## Ir2EuGe2 (I4/mmm, tetragonal)
r²SCAN results
ρ_calc: 12.34 g/cm^3
energy relative to competing phases: -105 meV atom⁻¹
E_coh per atom: 5.62 eV/atom
total density of states (TDOS) at EF: 0.48 per eV per atom

## Al3InN3Sb (Pm, monoclinic)
GGA-PBEsol results
density of states N(E) averaged over approximately EF ± 0.2 eV: 0.210 states/eV per atom

## Al3Ga2Ca2Ba (P6_3/mmc, hexagonal)
r²SCAN results
L*: 79
colour parameter a*: -2
CIE b*: 3
colour coordinate C* (CIELAB): 3

## Ag2ErDyO4 (P-3m1, trigonal)
r2SCAN shifted to the HSE06 gap results
n(E ⊥ c) at 589 nm: 2.17
refractive index along the c axis at 589 nm: 2.07

## Zr6TiGa2 (P-62m)
r²SCAN results
shortest Zr–Ti distance: 2.73 Å
shortest Zr–Ga distance: 2.81 Å

## Cu2SrO2 (I4_1/amd, tetragonal)
PET-OMAD-S (machine-learned potential) results
average volume per atom: 14 Å^3/atom

## monoclinic CoGe (C2/m)
r²SCAN results
C46: -8.7 GPa

## barite (BaSO4)
r²SCAN results
RMS atomic displacement (Ba, a axis, 298 K): 0.092 Å
square root of the b-axis mean-square displacement of Ba at 298 K: 0.122 Å
u_rms of Ba along c at 298 K: 0.101 Å
RMS atomic displacement (S, a axis, 298 K): 0.092 Å
square root of the b-axis mean-square displacement of S at 298 K: 0.101 Å
u_rms of S along c at 298 K: 0.092 Å